Computed values

Crystal	Symmetry	Case	Functional	Remark	Result
Sc2SiO4(CO3)	P-1	electrons	r2SCAN + spin-orbit coupling	-	peak thermoelectric power factor per relaxation time at 300 K 11 ×10¹⁰ W/(m K² s); peak thermoelectric power factor per relaxation time at 600 K 12 ×10¹⁰ W/(m K² s); peak thermoelectric power factor per relaxation time at 900 K 12 ×10¹⁰ W/(m K² s)
hexagonal HgTi₂N	P6₃/mmc	(0001) surface plane	r²SCAN	-	work function Φ 4.06 eV
RbGd(SeO4)2	C2/m	-	r²SCAN	-	abs(C_Q) for Gd 202 MHz; highest zero-field quadrupole resonance frequency of the Gd nuclei 103 MHz; Se-site V_zz -5.92 ×10²¹ V/m²; electric field gradient asymmetry η at the selenium nucleus 0.21
TmP	Fm-3m	holes	HSE	-	S at carrier concentration 1e+18 cm⁻³ and T = 600 K -11 uV/K; S at carrier concentration 1e+19 cm⁻³ and T = 600 K -11 uV/K; S at carrier concentration 1e+20 cm⁻³ and T = 600 K -7 uV/K; S at carrier concentration 1e+21 cm⁻³ and T = 600 K 27 uV/K
monoclinic NiCdKCl₆	C2	-	r2SCAN+U+rVV10	-	magnetic moment per atom 0.00 Bohr magnetons per atom
monoclinic ZrScY₂Sb₄	P2/m	-	r2SCAN+rVV10	-	Bader volume averaged over Y sites 16.6 Å3; Bader volume averaged over Sc sites 12.3 Å3; Bader volume averaged over Zr sites 16.4 Å3; Bader volume averaged over Sb sites 38.5 Å3
rhombohedral In₆TeO₁₂	R3̄	n-type conduction	HSE06 + spin-orbit coupling	-	S at carrier concentration 1e+18 cm⁻³ and T = 900 K -447 uV/K; S at carrier concentration 1e+19 cm⁻³ and T = 900 K -254 uV/K; S at carrier concentration 1e+20 cm⁻³ and T = 900 K -95 uV/K
tetragonal Ga₂In₆Ba	P4/mmm	-	rev-vdW-DF2	doubtful: it includes the strain energy of another functional's geometry	enthalpy of formation -0.18 eV atom⁻¹